[r²SCAN] RuBa2O5 (I4mm, No. 107): unit cell volume = 278.9 Å³, number of formula units Z = 2
[PBEsol] HgCdCe2O6 (R32, No. 155): unit cell volume (hexagonal axes) = 452.6 Å³, number of atoms in the cell = 30
[r²SCAN] In2AlPt2 (Cm, No. 8): unit cell volume = 188.9 Å³, number of formula units Z = 2, volume per atom = 18.89 Å³
[EAM (force field)] CuCoTi2 (P21/m, No. 11): unit cell volume = 116.2 Å³, number of atoms in the cell = 8
[PBEsol] SnAg4Se5 (I4/m, No. 87): unit cell volume (Z = 2) = 413.8 Å³, volume per atom = 20.69 Å³
[HSE06] V4AlCe2LiO16 (C2/m, No. 12): unit cell volume (48 atoms) = 656.2 Å³
[PBEsol] ordered Hf0.5Zr0.5O (P321, No. 150): unit cell volume = 148.3 Å³, number of atoms in the cell = 12
[AM05] tungsten (W) (Im-3m, No. 229): unit cell volume = 30.87 Å³, number of atoms in the cell = 2, volume per atom = 15.44 Å³
[r2SCAN+rVV10] VNb5 (Cmmm, No. 65): unit cell volume (12 atoms) = 205.8 Å³
[PBEsol] Rh2FeSb (I4/mmm): unit cell volume = 116.0 Å³, number of atoms in the cell = 8
[r²SCAN] orthorhombic lanthanum tantalate: unit cell volume = 328.6 Å³, number of atoms in the cell = 24
[LDA] Zr3Si5C8 (P-4, No. 81): unit cell volume = 194.4 Å³, number of formula units Z = 1, volume per atom = 12.15 Å³
[HSE06] α-sodium ferrite (R-3m, No. 166) (remark: not the ground state): unit cell volume (hexagonal axes) = 127.1 Å³, number of atoms in the cell = 12
[r2SCAN+rVV10] ScBa2O3Cl (P4/nmm, No. 129): unit cell volume (Z = 2) = 258.7 Å³
[PBE] YAl3P2N2 (Cm): unit cell volume (16 atoms) = 267.7 Å³
[PBE] beta-lithium antimonide: unit cell volume = 282.8 Å³, number of atoms in the cell = 16, volume per atom = 17.67 Å³
[r2SCAN+rVV10] La6Ba8H32Se (R-3, No. 148): unit cell volume (hexagonal axes, Z = 3) = 2240 Å³, volume per atom = 15.89 Å³
[PBE] BiRbS2 (R-3m, No. 166): unit cell volume (hexagonal axes, 12 atoms) = 353.8 Å³, volume per atom = 29.48 Å³
[PBEsol] Ga4Zn2ZrHf (I4/mmm, No. 139): unit cell volume (16 atoms) = 258.0 Å³
[HSE06] Al3PtMoTi (Amm2, No. 38): unit cell volume (12 atoms) = 179.3 Å³, volume per atom = 14.95 Å³
[PBEsol] TiSi2N4 (R3m, No. 160): unit cell volume (hexagonal axes, Z = 6) = 386.8 Å³, volume per atom = 9.209 Å³
[r²SCAN] InFe2Mn (P4/mmm, No. 123): unit cell volume = 58.45 Å³, number of formula units Z = 1
[OFR2] 2H delafossite silver aluminum oxide: unit cell volume = 87.69 Å³, number of atoms in the cell = 8
[r2SCAN+rVV10] Y5Br8 (C2/m, No. 12): unit cell volume = 816.7 Å³, number of atoms in the cell = 26
[PBEsol] SnIn2Se2Te2 (I-4m2): unit cell volume = 394.7 Å³, number of formula units Z = 2
[r2SCAN+rVV10] FrLiCdPo2 (I-4m2): unit cell volume = 361.9 Å³, number of atoms in the cell = 10
[AM05] CoMo3 (Cmmm, No. 65): unit cell volume (8 atoms) = 112.0 Å³
[r2SCAN+rVV10] PbFr2S2 (P21/c, No. 14): unit cell volume = 786.6 Å³, number of atoms in the cell = 20, volume per atom = 39.33 Å³
[PBEsol] zincblende indium(III) antimonide: unit cell volume = 277.0 Å³, number of formula units Z = 4
[HSE06] Co2MnCrZr2 (Cmcm, No. 63) (remark: doubtful: the cell isn't fully relaxed): unit cell volume = 401.8 Å³, number of formula units Z = 4
[PBEsol] FeRuSr2O6 (Fm-3m, No. 225) (remark: doubtful): unit cell volume (Z = 4) = 463.1 Å³
[r²SCAN] BiAuCa4 (P21/m, No. 11): unit cell volume = 370.6 Å³, number of atoms in the cell = 12